DFT results

At the r2SCAN meta-GGA level, ZnInSnS4 (Imma) shows a CIELAB lightness L* of 56, an a* of -3, a CIELAB yellow-blue coordinate b* of -7 and a CIE 1976 a,b chroma of 7.
At the r2SCAN meta-GGA level, MgHfCuIn (P4mm) shows a mean ε2 over 800–2500 nm (interband only, no Drude term) of 38.